Calculated properties

Crystal & Symmetry & Theory & Result \\
\hline
triclinic CaICl2 & P-1 & r2SCAN+rVV10 & mean electron effective mass 1.10 electron masses \\
orthorhombic intermetallic La3Ir4Zn4 & Immm & r2SCAN & interband ε2 (0.5 eV) 52; interband ε2 (0.75 eV) 47; interband ε2 (1 eV) 38; interband ε2 (1.25 eV) 37; interband ε2 (1.5 eV) 36; interband ε2 (2 eV) 29 \\